| Compound | Symmetry | Case | Functional | Remark | Result |
|---|---|---|---|---|---|
| AsCa₂OSbSr₂ | I4mm | - | r2SCAN | signs depend on the cell's orientation | NLO coefficient d31 -3.28 pm/V; NLO coefficient d33 2.09 pm/V |
| In₂Te₅(I) | - | - | r2SCAN+rVV10 and r2SCAN | signs depend on the cell's orientation | piezoelectric constant e11 2.10 C/m2; piezoelectric constant e12 0.01 C/m2; piezoelectric constant e13 -0.16 C/m2; piezoelectric constant e15 -0.92 C/m2; piezoelectric constant e24 -0.06 C/m2; piezoelectric constant e26 -0.05 C/m2 |
| Se₂TeZn₃ | Cc | - | r2SCAN | signs depend on the cell's orientation | NLO coefficient d33 -35.1 pm/V; NLO coefficient d12 -25.0 pm/V; NLO coefficient d11 24.3 pm/V; NLO coefficient d32 17.7 pm/V; NLO coefficient d31 17.3 pm/V; NLO coefficient d13 -0.04 pm/V |
| Ag₂CdSeSiTe₃ | Cm | - | r2SCAN+rVV10 and r2SCAN | - | isotropic average of the electronic dielectric tensor 8.81 |
| ClCuO₂Sr₂ | R3̄m | at 300 K | r2SCAN | - | κ_ph 4.6 W/m-K; κ_L (isotopically pure) 4.6 W/m-K; lattice thermal conductivity including grain-boundary scattering (100 nm grains) 3.5 W/m-K; phonon thermal diffusivity 2.7 mm²/s; volumetric specific heat at constant volume 1.71 MJ/(m³ K); heat-capacity-weighted phonon–phonon linewidth in per cent of frequency 1.8 |
| AlMnNbRu | F4̄3m | - | r2SCAN + SOC | - | magnetocrystalline anisotropy K -0.42 MJ/m³; magneto-crystalline anisotropy energy E_MCA -0.16 meV per magnetic atom |
| LaPtAuIn | R3m | - | PBEsol | - | softest optical mode frequency at q = 0 (negative if unstable) 46.67 1/cm |
| CaGa₂Zn₃ | C2/m | - | r2SCAN | - | V_zz(Ca) 0.45 ×10²¹ V/m²; Ca quadrupolar asymmetry parameter η_Q 0.01; Ca quadrupolar coupling magnitude 0.445 MHz; highest-frequency Ca NQR line 0.095 MHz |
| cubic O₃Sc₂ | - | F–F complex (F_O–F_O) | r2SCAN | - | E(0/2+) - E_VBM 4.22 eV; E(-/0) - E_VBM 4.49 eV; E(2-/-) - E_VBM 4.79 eV |
| LaPtTl | P6̄2m | - | r2SCAN | - | La 5d electron count per atom (filled states) 2.1; occupied La 5d band center relative to the Fermi level -2.57 eV; La 4f electron count per atom (filled states) 0.2; occupied La 4f band center relative to the Fermi level -1.88 eV; Pt 5d electron count per atom (filled states) 9.0; occupied Pt 5d band center relative to the Fermi level -3.14 eV |
| YbCl2 | Pbca | at 300 K | r2SCAN | - | a-axis κ_ph within one 100 nm crystallite 1.3 W/m-K; grain-interior phonon thermal conductivity parallel to b at 100 nm grain size 0.80 W/m-K; lattice thermal conductivity along the c axis within a single 100 nm grain 1.1 W/m-K |
| RhSn | P213 | - | r2SCAN | - | rigidity modulus 63 GPa; modulus of elasticity 166 GPa |